Computed values

r²SCAN+rVV10 run on C₉H₁₂N₆OS (P1̄) finished: E above hull = 146 meV atom⁻¹, atomization energy per atom = 4.72 eV atom⁻¹, calculated density = 1.54 g/cm3
r²SCAN+rVV10 run on C₄H₆ClLiN₂ (Pca2₁) finished: E above hull = 210 meV atom⁻¹, atomization energy per atom = 4.41 eV atom⁻¹, calculated density = 1.22 g/cm3
r²SCAN+U run on PuVO₅ (C2/c) finished: E above hull = 74 meV atom⁻¹, calculated density = 5.58 g/cm3
r2SCAN meta-GGA run on LiPaNpO₆ (P3̄1c) finished: E above hull = 43 meV atom⁻¹, atomization energy per atom = 6.46 eV atom⁻¹, calculated density = 8.02 g/cm3, spin-orbit-corrected formation energy per atom = -3.247 eV atom⁻¹